First-principles data

| Crystal | Symmetry | Functional | Cell volume V [Å³] | Number of formula units Z |
|---|---|---|---|---|
| NiPdGe2 | P2_1/m | r2SCAN | 117.9 | 2 |